Simulation summary

With r²SCAN, we obtain for HfTiN2 (space group P4/mmm, #123) a real part of the dielectric function at 633 nm of -11 and an ε″(633 nm) of 2.7.
Calculations on CsNaGe2F6 (space group Pm, #6) with r2SCAN+D3(BJ)-ATM+SOC yield a volume per atom of 22.3 Å³/atom.